r2SCAN+rVV10 gives intermetallic La2In5Bi5 (No. 12) an unscreened intraband plasma energy of 3.51 eV, a lowest unscreened intraband plasma energy over electric-field directions of 2.16 eV, a lowest plasmon energy of 11.14 eV, a LSPR quality factor −ε′/ε″ (λ = 633 nm) of 0.30, an opaque-surface solar absorptance α_sol of 32 % and a luminous transmittance of a 10 nm thick film of 18 %.

DFT-r2SCAN predicts that the strontium copper silicide Sr2Cu3Si5 (No. 72) has an unscreened intraband plasma energy of 3.75 eV, a lowest unscreened intraband plasma energy over electric-field directions of 2.73 eV, a lowest plasmon energy of 14.68 eV, an opaque-surface solar absorptance α_sol of 44 %, a luminous transmittance of a 10 nm thick film of 25 % and a spectral width of the indefinite-permittivity range of 0.00 eV.